Computed values

Compound	Symmetry	Case	Theory	Remark	Result
Mn2TiTe4	C2/m, monoclinic	-	r²SCAN	-	C11 83.0 GPa; C12 37.7 GPa; C13 29.1 GPa; C22 80.0 GPa; C23 32.4 GPa; C33 90.0 GPa
Sc3Hf2ZrN6	C2/m	-	r²SCAN	-	C46 10.0 GPa
Cmcm TiSi2(010) on Pm-3m SrTiO3(100)	-	-	r2SCAN+rVV10	this method failed a lab check: work of separation	interface separation energy 1.86 J m-2
P21/c Ca3WO6(10-1) on Fm-3m MgSe(100)	-	-	r2SCAN+rVV10 with HSE06 band edges	-	valence band offset (Ca3WO6 relative to MgSe) -1.77 eV; conduction band offset (Ca3WO6 relative to MgSe) 0.32 eV
Ba2CoNpO6	Fm-3m, cubic	-	r2SCAN+U	-	calculated minimum direct energy gap 2.28 eV; calculated band gap including spin-orbit coupling 2.01 eV
Bi5SnS5	C2/m, monoclinic	-	r²SCAN	-	R(589 nm) 55.80 %; optical constant n at 589 nm 3.239; optical constant k at λ = 589 nm 3.368; optical constant n at 193 nm 0.929; optical constant k at λ = 193 nm 1.297
Ti6MoRu	I4/mmm	-	r²SCAN	-	⟨q_Bader⟩(Ti) 0.57 e; ⟨q_Bader⟩(Mo) -1.33 e; ⟨q_Bader⟩(Ru) -2.07 e
Ba2MnNbO6	C2/c, monoclinic	at T = 300 K	r2SCAN+U	-	lattice heat conductivity 5.6 W m-1 K-1; phonon thermal conductivity of the isotopically pure crystal 5.6 W m-1 K-1; lattice thermal conductivity of a polycrystal with 100 nm grains 3.6 W m-1 K-1; lattice thermal diffusivity (D_lat) 2.2 mm²/s; constant-volume volumetric heat capacity ρc_v 2.52 MJ/(m³ K); anharmonic phonon line width in % of frequency (heat-capacity-weighted average) 1.9
Si(PO4)(OH)	C2/c, monoclinic	holes	HSE06 + SOC	-	Seebeck coefficient at room temperature and a carrier concentration of 1e+18 cm⁻³ 660 μV K⁻¹; Seebeck coefficient at room temperature and a carrier concentration of 1e+19 cm⁻³ 462 μV K⁻¹; Seebeck coefficient at room temperature and a carrier concentration of 1e+20 cm⁻³ 268 μV K⁻¹; Seebeck coefficient at room temperature and a carrier concentration of 1e+21 cm⁻³ 108 μV K⁻¹
TlP2IO8	C2/m	-	r²SCAN	-	E above hull 102 meV/atom; E_coh 4.21 eV/atom; mass density 4.62 g/cm3; SOC-corrected formation energy -1.447 eV/atom
Mg2VN3	Cmc2_1, orthorhombic	N vacancy, Wyckoff position 8b at (0.15, 0.18, 0.58)	r2SCAN with HSE06 band edges	further charges may be stable	PL band width W(300 K) for electron capture by the +2 state 0.43 eV
Ba2MnO4	Pnma, orthorhombic	-	r2SCAN+U	-	calculated minimum direct energy gap 1.08 eV